a-Co<sub>65</sub>B<sub>22</sub>Zr<sub>13</sub> by r2SCAN (remark: a learned potential made the glass; this method failed its lab check) => vibrational thermal conductivity at 300 K 0.79 W/(m K)
a-Fe<sub>81</sub>B<sub>13.5</sub>Si<sub>3.5</sub>C<sub>2</sub> by r2SCAN (remark: a learned potential made the glass; this method failed its lab check) => vibrational thermal conductivity at 300 K 0.92 W/(m K)